{"compound": "W₂MoSi₆", "space_group": "Fmmm", "method": "SevenNet-0 (machine-learned potential)", "volume of the unit cell [Å³]": 492.5, "number of formula units Z": 4}